DFT results

At the DFT (r2SCAN) level, tetragonal Sc8SnS4 (space group I4/m) shows an interband ε2 (0.5 eV) of 60, an interband ε2 (0.75 eV) of 54, an interband ε2 (1 eV) of 35, an interband ε2 (1.25 eV) of 22, an interband ε2 (1.5 eV) of 15 and an interband ε2 (2 eV) of 12.
According to r²SCAN+rVV10 shifted to the HSE06 gap, monoclinic Ag2HgBr3Cl (space group Cm) has a refractive index at long wavelengths of 2.19, an electronic permittivity of 4.81, a refractive index at 589 nm of 2.34, a birefringence at long wavelengths of 0.213, a birefringence at 589 nm of 0.295 and an onset of direct absorption at 1 per μm of 2.59 eV.
According to r²SCAN+rVV10, CsK2LaI6 (space group R3) has a nearest neighbours (La–I) of 3.19 Å, a nearest neighbours (K–I) of 3.41 Å and a nearest neighbours (Cs–I) of 3.72 Å.
At the HSE06+D3 level, orthorhombic GaAlS3 (space group Cmc21) shows a lattice constant a of 3.591 Å, a lattice constant b of 18.73 Å, a lattice constant c of 5.856 Å, a density of 3.252 g/cm³, a mean distance to the nearest neighbour of 2.275 Å and a shortest distance from Al to its first shell of neighbours of 2.359 Å.
According to phonons at Γ and the response to a field (r²SCAN+rVV10), MgCd3Sb4 (space group Pc) (temperature: 600, bands: hse06, carriers: holes, doping: 19) has a static permittivity, as AMSET was given it of 25.5 and a polar phonon's effective energy of 12 meV.
At the r²SCAN+rVV10 level, C13H16Cl3NO7 (space group P-1) shows a nearest neighbours (H–N) of 1.01 Å, a nearest neighbours (C–H) of 1.09 Å, a nearest neighbours (C–O) of 1.21 Å, a nearest neighbours (C–C) of 1.49 Å and a nearest neighbours (C–Cl) of 1.77 Å.
According to hybrid DFT (HSE06), tetragonal LiBTe2 (space group I-42d) has a computed least direct gap of 1.88 eV, a computed band gap with spin-orbit coupling of 1.72 eV, a density of 4.90 g/cm³ and an energy above competing phases of 164 meV/atom.
At the r²SCAN+U+rVV10 level, tetragonal LiCuO2 (space group I41/amd) shows a shear modulus of 99 GPa and a Young's modulus of 242 GPa.
According to r²SCAN+SOC, ScNbS4 (space group C2/m) (remark: The undoped crystal's own electrons and holes change the coefficient by 10 μV/K or more up to 10²⁰ per cm³ at 300 K, up to 10²⁰ at 600 K and up to 10²⁰ at 900 K, and the second set's often at heavier doping and lower temperature too. Those values, of which some even have their sign reversed, hang on the gap, and on giving electrons and holes the same relaxation time. r2SCAN usually makes a gap too narrow. HSE06 gives these bands a gap of 0.32 eV) has a undoped carriers of each sign (300 K) of 2e+19 per cm³, a undoped carriers of each sign (600 K) of 7.1e+19 per cm³ and a undoped carriers of each sign (900 K) of 1.5e+20 per cm³.
At the DFT (r2SCAN) level, tetragonal Rb4AgF5 (space group I4) shows an electron density of states mass of 0.58 m_e, an effective density of conduction states at 300 K of 1.1e+19 per cm³, a distance to the next conduction band of 3.36 eV, a hole density of states mass of 36 m_e, an effective density of valence states at 300 K of 5.5e+21 per cm³ and a distance to the next valence band of 0.06 eV.
At the r²SCAN+rVV10 level, a (011)-oriented surface of orthorhombic CsCuBr3 (space group C2221) (terminated by Br over Cu (out of CuBr), half a layer of Br, Br (out of CuBr) and Br) shows a surface energy of 0.3 J/m2.
At the DFT (r2SCAN) level, monoclinic TlAc(SeO4)2 (space group C2/m) shows an electrons per atom (filled shells, Ac 5f) of 0.4, a band centre from the valence band top (filled shells, Ac 5f) of -2.49 eV, an electrons per atom (filled shells, Se 4p) of 1.4, a band centre from the valence band top (filled shells, Se 4p) of -5.23 eV, an electrons per atom (filled shells, O 2p) of 4.8 and a band centre from the valence band top (filled shells, O 2p) of -2.12 eV.
At the r²SCAN+rVV10 level, F-43m GaAs(110) on P63/mmc MoS2(0001) shows a work of separation of 0.262 J/m², a shortest distance across of 3.41 Å and an interface dipole of -0.125 eV.
At the DFT (r2SCAN) level, monoclinic Ti4Nb2C3P3 (space group C2/c) shows a mean Bader charge (Ti) of 1.63 e, a mean Bader charge (Nb) of 1.60 e, a mean Bader charge (C) of -1.92 e and a mean Bader charge (P) of -1.32 e.
At the HSE06+SOC level, hole transport in kappa-Al2O3 (remark: The holes are so heavy that they may hop rather than move in bands, which the calculation assumes) shows a Seebeck coefficient at 900 K (doping 1e+18 per cm³) of 860 μV/K, a Seebeck coefficient at 900 K (doping 1e+19 per cm³) of 662 μV/K, a Seebeck coefficient at 900 K (doping 1e+20 per cm³) of 463 μV/K and a Seebeck coefficient at 900 K (doping 1e+21 per cm³) of 264 μV/K.
According to r²SCAN+rVV10, half-Heusler ThRhSb (at 300 K) has a lattice thermal conductivity of 4.2 W/(m K), an isotopically pure lattice thermal conductivity of 4.2 W/(m K), a lattice thermal conductivity in 100 nm grains of 3.2 W/(m K), a lattice thermal diffusivity of 2.6 mm²/s, an isochoric heat capacity of 1.62 MJ/(m³ K) and a heat capacity weighted anharmonic linewidth percent of frequency of 1.5.
At the r²SCAN+rVV10 level, rhombohedral Sr8PtN4 (space group R-3m) (remark: metallic, and in good metals electrons carry most of the heat) shows a bulk over shear modulus of 1.88, a longitudinal sound speed of 3.78 km/s, a transverse sound speed of 2.10 km/s, a mean sound speed of 2.34 km/s, a Debye temperature of 232 K and a minimum lattice thermal conductivity of 0.49 W/(m K).
According to DFT (r2SCAN), a dilute solid solution of strontium in cubic ordered W0.5Mo0.5 (space group Fd-3m) (remark: it replaces Mo) has a heat of solution at saturation of 5.50 eV, a change of volume of 8.4 Å³ per solute atom and a strongest binding with a neighbouring vacancy of 1.30 eV.
At the DFT (r2SCAN) level, monoclinic In4Ga2Sb5P (space group C2) shows a density of 6.699 g/cm³, a mean distance to the nearest neighbour of 2.777 Å, a lattice constant a of 7.167 Å, a lattice constant b of 12.47 Å, a lattice constant c of 7.256 Å and a β of the conventional cell of 108.8 °.
According to DFT (r2SCAN), orthorhombic Mg14GaBi (space group Amm2) has a shear modulus of 17.7 GPa, a Young's modulus of 46.6 GPa, a Poisson ratio of 0.31, a density of 2.84 g/cm³, a hydrostatic bulk modulus of 41.3 GPa and a universal anisotropy index of 0.22.
At the HSE06+SOC level, the InxGa1−xAs (x = 0.3125)/GaP1−xSbx (x = 0.875) heterojunction, coherently strained to (110)-oriented InP shows an electron barrier from the first layer into the second of 0.745 eV, a hole barrier from the first layer into the second of -0.653 eV, a computed first layer's gap of 0.537 eV and a computed second layer's gap of 0.630 eV.
At the r²SCAN+U shifted to the HSE06 gap level, monoclinic Sr2NbVO6 (space group C2/m) shows a refractive index at long wavelengths of 2.26, an electronic permittivity of 5.09, a refractive index at 589 nm of 2.43, a birefringence at long wavelengths of 0.051, a birefringence at 589 nm of 0.146 and an onset of direct absorption at 1 per μm of 2.64 eV.
According to r²SCANh, monoclinic MgW2O7 (space group P21/m) has a computed least direct gap of 4.26 eV, a computed band gap with spin-orbit coupling of 4.07 eV, a density of 6.08 g/cm³ and an energy above competing phases of 104 meV/atom.
According to DFT (r2SCAN), orthorhombic CsSi3As3 (space group Pbam) has a shear modulus of 20 GPa and a Young's modulus of 49 GPa.
At the DFT (r2SCAN) level, Hf4Ni3Ir (space group Pmm2) shows a mean Bader basin volume (Hf) of 14.0 Å³, a mean Bader basin volume (Ni) of 17.7 Å³ and a mean Bader basin volume (Ir) of 23.4 Å³.
At the DFT (r2SCAN) level, monoclinic Ba2Cu3F10 (space group C2/m) shows an effective density of valence states at 300 K of 1e+20 per cm³, a distance to the next valence band of its spin of 0.01 eV and a distance to the valence top of the other spin of 0.80 eV.
According to r²SCAN+rVV10, monoclinic Bi2SnO4 (space group P21/c) has a density of 8.39 g/cm³, an energy above competing phases of 334 meV/atom, a cohesive energy of 4.02 eV/atom and a states at Fermi level of 0.20 per eV per atom.
At the r²SCAN+rVV10 with HSE06 band edges level, Fdd2 Ba3P4(110) on Pbam PbZrO3(001) shows a valence offset (film less substrate) of 2.05 eV and a conduction offset (film less substrate) of -0.42 eV.
According to DFT (r2SCAN), tetragonal La2AuGa10 (space group I4/mmm) has an interband ε2 (0.5 eV) of 95, an interband ε2 (0.75 eV) of 46, an interband ε2 (1 eV) of 34, an interband ε2 (1.25 eV) of 36, an interband ε2 (1.5 eV) of 34 and an interband ε2 (2 eV) of 29.
According to r²SCAN+rVV10 with HSE06 band edges, Te vacancy in Rb2YScTe4 (space group P2/m) (site 2n at 0.28 0.5 0.31) (remark: further charges may be stable) has a transition level above valence band (+2/+1) of 0.99 eV and a transition level below conduction band (+2/+1) of 0.77 eV.
According to r²SCAN+U, cubic Cs2LiNpBr6 (space group Fm-3m) has a net moment of 0.4 μB/atom.
According to PET-MAD-S 1.6 (machine-learned potential), trigonal Mg3Zn3SeTe5 (space group P3m1) has a lowest optical phonon at the zone centre (negative if imaginary) of 24.07 cm⁻¹.